| Compound | Symmetry | Functional | net magnetic moment μ [Bohr magnetons per atom] |
|---|---|---|---|
| CsLi₂BP₂ | I4/mmm | r²SCAN+rVV10 | 0.00 |